Formula  Space group  Method  RPA energy relative to competing phases [meV per atom]
Li5N  C2/c  the RPA on the rivals' mixture (on r2SCAN's orbitals)  48